Computed values

[r2SCAN] LaIr2B2C (space group I4/mmm): net spin moment = 0.0 μB/atom
[r2SCAN] ZnAl2Se4 (space group I-42m): ratio of bulk modulus to shear modulus = 1.69, longitudinal sound velocity = 4.39 km/s, transverse acoustic velocity = 2.52 km/s, average sound speed v_avg = 2.80 km/s, T_Debye = 289 K, κ_min = 0.63 W/m·K
[r2SCAN] La4Au3Ge (space group Pmm2, no. 25): second-order elastic constant C44 = 26.3 GPa, second-order elastic constant C55 = 7.2 GPa, second-order elastic constant C66 = 31.6 GPa
[r2SCAN] Sr6Ag5Ga (space group Immm, no. 71): average atomic basin volume of strontium from Bader analysis = 21.4 Å3, average atomic basin volume of silver from Bader analysis = 37.5 Å3, average atomic basin volume of gallium from Bader analysis = 38.9 Å3